DFT results

r²SCAN+rVV10 predicts that monoclinic AsBa₂Te₅ in Cm has an energy above hull of 102 meV/atom, a cohesive energy of 3.48 eV/atom, a states at Fermi level of 0.28 per eV per atom, an unenhanced Sommerfeld coefficient of 5.20 mJ/(mol K²), a density of 5.61 g/cm³ and a formation energy with spin-orbit coupling of -0.976 eV/atom.

r²SCAN gives V12PtSn3 in Pmmm an energy above hull of 38 meV/atom, a cohesive energy of 4.68 eV/atom, a states at Fermi level of 0.98 per eV per atom, an unenhanced Sommerfeld coefficient of 37.0 mJ/(mol K²), a density of 8.01 g/cm³ and a formation energy with spin-orbit coupling of -0.208 eV/atom.

r²SCAN gives MgZn3 in R-3m an energy above hull of 24 meV/atom, a cohesive energy of 1.64 eV/atom, a states at Fermi level of 0.25 per eV per atom, an unenhanced Sommerfeld coefficient of 2.32 mJ/(mol K²) and a density of 5.75 g/cm³.

r²SCAN predicts that SrSn8 in I4/mmm has an energy above hull of 215 meV/atom, a cohesive energy of 3.08 eV/atom, a states at Fermi level of 0.56 per eV per atom, an unenhanced Sommerfeld coefficient of 11.88 mJ/(mol K²), a density of 6.67 g/cm³ and a formation energy with spin-orbit coupling of 0.017 eV/atom.

r²SCAN gives trigonal intermetallic CaScAu₂Ga₂ in P3̄m1 an energy above hull of 0.0 meV/atom, a cohesive energy of 3.91 eV/atom, a states at Fermi level of 0.37 per eV per atom, an unenhanced Sommerfeld coefficient of 5.28 mJ/(mol K²), a density of 8.48 g/cm³ and a formation energy with spin-orbit coupling of -0.831 eV/atom.

r²SCAN+rVV10 predicts that rhombohedral SrY₄Se₅ (strontium yttrium selenide) in R3̄m has an energy above hull of 7 meV/atom, a cohesive energy of 5.39 eV/atom, a states at Fermi level of 0.38 per eV per atom, an unenhanced Sommerfeld coefficient of 8.9 mJ/(mol K²) and a density of 5.63 g/cm³.

r²SCAN predicts that rhombohedral CSbY₂ in R3̄m has an energy above hull of 136 meV/atom, a cohesive energy of 5.40 eV/atom, a states at Fermi level of 0.26 per eV per atom, an unenhanced Sommerfeld coefficient of 2.44 mJ/(mol K²), a density of 5.85 g/cm³ and a formation energy with spin-orbit coupling of -0.800 eV/atom.

r²SCAN+rVV10 predicts that rhombohedral SeSi₃Te₄Y₈ in R3̄m has an energy above hull of 0.0 meV/atom, a cohesive energy of 5.36 eV/atom, a states at Fermi level of 0.27 per eV per atom, an unenhanced Sommerfeld coefficient of 10.1 mJ/(mol K²), a density of 5.33 g/cm³ and a formation energy with spin-orbit coupling of -1.483 eV/atom.

r²SCAN predicts that Y4Ru3Pd in P4/mmm has an energy above hull of 12 meV/atom, a cohesive energy of 5.42 eV/atom, a states at Fermi level of 0.49 per eV per atom, an unenhanced Sommerfeld coefficient of 9.20 mJ/(mol K²) and a density of 7.96 g/cm³.

r²SCAN predicts that tetragonal intermetallic Ca₃HfPd₄ in P4/mmm has an energy above hull of 20 meV/atom, a cohesive energy of 4.31 eV/atom, a states at Fermi level of 0.44 per eV per atom, an unenhanced Sommerfeld coefficient of 8.32 mJ/(mol K²), a density of 7.24 g/cm³ and a formation energy with spin-orbit coupling of -0.676 eV/atom.

r²SCAN gives La3Co4Ge4 in C2/m an energy above hull of 75 meV/atom, a cohesive energy of 4.72 eV/atom, a states at Fermi level of 0.43 per eV per atom, an unenhanced Sommerfeld coefficient of 11.2 mJ/(mol K²) and a density of 7.16 g/cm³.

r²SCAN predicts that LiSrSnN in I4mm has an energy above hull of 5 meV/atom, a cohesive energy of 3.46 eV/atom, a states at Fermi level of 0.21 per eV per atom, an unenhanced Sommerfeld coefficient of 1.96 mJ/(mol K²), a density of 4.74 g/cm³ and a formation energy with spin-orbit coupling of -0.602 eV/atom.